First-principles data

PBE+U predicts that Gd2Ir5B4 [Pbam] (remark: another spin order may be lower) has a net moment per formula unit of 14.04 μB.

r²SCAN+rVV10 gives Pa₂VS₆ [No. 14] a net moment per formula unit of 3.00 μB.

r²SCAN gives SrCaO(O₂) [No. 129] a net moment per formula unit of 0.00 μB.

r²SCAN predicts that NaBC₇ [No. 6] has a net moment per formula unit of 0.00 μB.

r²SCAN predicts that CoNi₃Ag₄ [No. 160] (remark: another spin order may be lower) has a net moment per formula unit of 4.01 μB.

r²SCAN predicts that Fe₄Rh₃Ir₉ [No. 221] has a net moment per formula unit of 0.00 μB.

GGA-PBE predicts that Fe₄Co [No. 69] has a net moment per formula unit of 11.46 μB.

GGA-PBE predicts that Ca2Cr6P5 [I4/mmm] has a net moment per formula unit of 0.00 μB.

r²SCAN gives Be4SiP4 [P63mc] a net moment per formula unit of 0.00 μB.

r²SCAN+rVV10 predicts that Lu₃BC₃ [No. 123] has a net moment per formula unit of 0.00 μB.

r²SCAN predicts that PbNb₁₅N₂₀ [No. 8] has a net moment per formula unit of 0.00 μB.

WC gives Fe₂Co [No. 69] (remark: another spin order may be lower) a net moment per formula unit of 6.82 μB.